Calculated properties

Hf6Al2N (Fm-3m, No. 225) was studied in r2SCAN meta-GGA, where its total magnetic moment equals 0.00 μB per formula unit.
In2MnZnF6 (Fm-3m, No. 225) was studied in PBEsol+SOC (remark: other calculations of this phase find no net moment), where its magnetic moment equals 5.00 μB/formula unit.